DFT results

Q: What does DFT-r2SCAN give for 15R-SiC (uniaxially strained by +1.6% along [11-20])?
A: The theoretical lowest direct band-gap energy E_dir is 3.645 eV.
Measurements on unstrained SiC (cubic, F-43m) find a smallest direct gap of 6.0 eV (300 K).

Task: estimate the r²SCAN+rVV10 result for ReCs2OCl5 (space group No. 107).
Answer: mean Bader charge on cesium atoms 0.88 e, mean Bader charge on rhenium atoms 2.10 e, mean Bader charge on oxygen atoms -0.78 e and mean Bader charge on chlorine atoms -0.62 e

Q: What does DFT-r2SCAN give for AlCu3La2Ge4 (space group No. 115)?
A: The imaginary part of the interband dielectric function at 0.5 eV is 48, the imaginary part of the interband dielectric function at 0.75 eV is 34, the imaginary part of the interband dielectric function at 1 eV is 28, the imaginary part of the interband dielectric function at 1.25 eV is 27, the imaginary part of the interband dielectric function at 1.5 eV is 24 and the imaginary part of the interband dielectric function at 2 eV is 23.

Q: What does DFT-r2SCAN give for InHf4Ge7 (space group No. 119)?
A: The absorption cross section per unit volume of a small sphere in water from 400 to 700 nm is 10 μm²/μm³ and the absorption cross section per unit volume of a small sphere in water from 700 to 1350 nm is 3.4 μm²/μm³.

Task: estimate the r²SCAN+rVV10 result for HfRu(110)/tetragonal BaTiO3(110).
Answer: shortest nearest-neighbor distance across the interface 2.08 Å and interface dipole (ID) 0.756 eV

Task: estimate the GFN1-xTB (tight binding) result for NbSeS (space group P-3m1) (2 + 2 superlattice).
Answer: near-Fermi-level density of states (DOS, window half-width ≈ 0.4 eV) 0.988 states/eV per atom

Task: estimate the DD-r²SCANH result for SO3 (space group No. 14) (applied [001]–[010] shear of +6.75%).
Answer: E_onset (α = 10 μm⁻¹) 10.98 eV, reflectance at 589 nm 4.606 %, optical constant n at 589 nm 1.547, absorption index k at 589 nm 0.000, optical constant n at 193 nm 1.627 and absorption index k at 193 nm 0.000

Q: What does DFT-r2SCAN give for Nb2BaN4 (space group No. 9)?
A: The frequency of the most intense IR-active phonon is 653 cm^-1, the maximum IR mode intensity is 3064 km/mol, the total infrared intensity is 14474 km/mol and the highest longitudinal-optic (LO) polar mode frequency is 927 cm^-1.

Q: What does r²SCAN+rVV10 give for ordered Hg0.5Cd0.5S (space group No. 33) (T/K = 300)?
A: The median MFP of heat-carrying phonons is 6.0 nm, the median vg (heat carriers) is 1.4 km s⁻¹ and the median relaxation time τ of the heat carriers is 4.6 ps.

Task: estimate the DFT-r2SCAN result for Pd7HfGe2 (space group No. 139).
Answer: Fermi-level DOS including spin-orbit effects 0.21 per eV per atom

Q: What does DFT-r2SCAN give for RhVTa (space group No. 38)?
A: The imaginary part of the interband dielectric function at 3 eV is 22 and the imaginary part of the interband dielectric function at 5 eV is 13.

Task: estimate the DFT-r2SCAN result for Zn2SnGeAs4 (space group I-4).
Answer: average on-site harmonic force constant for zinc 101 N/m, average on-site harmonic force constant for tin 173 N/m, average on-site harmonic force constant for germanium 178 N/m and average on-site harmonic force constant for arsenic 161 N/m